DFT results

AgPbAuS2 [C2/c] was studied in DFT-HSE06, where its calculated lowest direct bandgap equals 1.58 eV.
HfSSe [P3m1] (shear strain of +4.5% between the [0001] and [1-100] directions) was studied in r2SCAN+rVV10, where its lowest optical phonon frequency at Γ (imaginary shown as negative) equals 114.4 1/cm.
Within r2SCAN+rVV10, Na2TlAlTe4 [I-42m] is found to have a min. optical phonon freq. of 43 1/cm and a highest zone-centre vibrational frequency including the LO shift of 319 1/cm.
Within DFT-r2SCAN, Ca3In2N4 [C2/c] is found to have a high-frequency dielectric constant ε∞ (r2SCAN) of 6.47.
Within DFT-PBEsol, ScGaN2 [R-3m] (at 16 GPa) is found to have a lowest optical phonon frequency at Γ (imaginary shown as negative) of 167.9 1/cm, a mean κ_lat (T = 300 K) of 20.28 W/(m K), a phonon thermal conductivity perpendicular to the c-axis at room temperature of 21.86 W/(m K), a κL,c(300 K) of 17.11 W/(m K) and an average κL at room temperature (isotopically pure) of 20.52 W/(m K).
Within GW (G0W0@PBE), rocksalt strontium monoselenide is found to have a calculated electronic band gap of 3.47 eV. When it is measured, the band gap is 3.81 eV (NaCl type, single crystal, 2 K, indirect, X conduction band to Gamma valence band).
Cs5Fe2P4 [C2] was studied in DFT-r2SCAN, where its ρ equals 3.91 g/cc and its atomization energy per atom equals 2.80 eV per atom.
LiScTe2 [I4_1/amd] was studied in HSE06, on the structure from r2SCAN, of the electrons alone, at long wavelengths, where its n_HSE06 equals 3.012 and its birefringence Δn calculated with HSE06 equals 0.066.
B2SO6 [C2] was studied in r2SCAN+rVV10, where its ρ equals 2.59 g/cc, its decomposition energy ΔEd (compound minus competing phases) equals 19 meV atom⁻¹ and its atomization energy per atom equals 5.63 eV per atom.
KPdO2(NO3) [P3] was studied in r2SCAN+rVV10, where its shear modulus μ equals 15 GPa and its E-modulus equals 40 GPa.
Rb2CuF6 [I4/mmm] was studied in DFT-PBE, where its net magnetization equals 0.11 μ_B/atom.
Na2GeBr4 [Cmmm] was studied in r2SCAN+rVV10, where its ρ equals 3.66 g/cc, its decomposition energy ΔEd (compound minus competing phases) equals 8 meV atom⁻¹ and its atomization energy per atom equals 3.01 eV per atom.
Within DFT-PBEsol, alpha-Sn [Fd-3m] is found to have a unit cell dimension a of 6.540 angstrom, a ρ of 5.639 g/cc, a ⟨dNN⟩ of 2.832 angstrom, a min. Sn–1NN distance of 2.832 angstrom and a longest Sn bond length in the first coordination shell of 2.832 angstrom. In experiments on it, a = 6.504 Å (cubic) and the density is 5.75 g/cm³ (grey tin, 293 K).
Within r2SCAN+rVV10, PbHClF2 [P2_1/m] is found to have an atomic volume of 15.2 A^3/atom.
Within r2SCAN+rVV10, CsYTe2 [P3m1] is found to have a heat of formation of -1.67 eV per atom.
Within DFT-PBE, rocksalt hafnium monocarbide (-1.5% [001] uniaxial strain) is found to have a DOS within ~0.2 eV of EF of 0.141 states/eV per atom, a direction-averaged Drude plasma frequency of 3.536 eV, an in-plane Drude plasma frequency of 3.528 eV, a Drude ħω_p (c-axis component) of 3.553 eV, a (ρλ)_avg over directions of 27.74 10⁻¹⁶ Ω m² and a bulk resistivity × MFP, basal plane of 27.79 10⁻¹⁶ Ω m².